r2SCAN+U run on Ba3MnSn2O9 [P-3m1], at 300 K finished: lattice thermal conductivity = 6.8 W/(m K), isotopically pure lattice thermal conductivity = 6.9 W/(m K), lattice thermal conductivity in 100 nm grains = 4.4 W/(m K), lattice thermal diffusivity = 2.7 mm²/s, isochoric heat capacity = 2.56 MJ/(m³ K), heat capacity weighted anharmonic linewidth percent of frequency = 2.1